DFT results

compound & space group & method & result \\
\hline
GaSbSeTe$_{2}$ & #44 & GGA-PBEsol & unit cell volume 530.6 Å³; number of formula units Z 4 \\
AuCuF$_{6}$ & #148 & GGA-PBEsol & unit cell volume (hexagonal axes) 339.1 Å³; number of atoms in the cell 24 \\
SiGe & #156 & PW91 & unit cell volume 175.1 Å³; number of formula units Z 4 \\
AlBNP & #187 & PET-MAD-S 1.6+D3(BJ) (machine-learned potential) & unit cell volume 57.38 Å³; number of atoms in the cell 4; volume per atom 14.35 Å³ \\
Ti$_{2}$Ru$_{6}$B & #225 & r2SCAN+SOC & unit cell volume (Z = 4) 482.9 Å³; volume per atom 13.41 Å³ \\
W$_{5}$Mo$_{4}$ & #139 & EAM (force field) & unit cell volume 285.0 Å³; number of formula units Z 2; volume per atom 15.83 Å³ \\
CaCu$_{2}$Si$_{2}$ & #139 & PET-OMAD-S (machine-learned potential) & unit cell volume (10 atoms) 157.1 Å³; volume per atom 15.71 Å³ \\
La$_{2}$Sb$_{3}$ & #220 & GGA-PBE & unit cell volume 1358 Å³; number of formula units Z 8 \\
Ba$_{5}$Ga & #123 & PET-OMat-S (machine-learned potential) & unit cell volume 321.0 Å³; number of atoms in the cell 6 \\
Na3AlP2 & Ibam & HSE & unit cell volume (Z = 4) 537.6 Å³ \\
Mn$_{3}$Al$_{4}$ & #71 & r²SCAN & unit cell volume (14 atoms) 201.9 Å³ \\
Li2Ir & P-3m1 & r²SCAN & unit cell volume 43.44 Å³; number of atoms in the cell 3 \\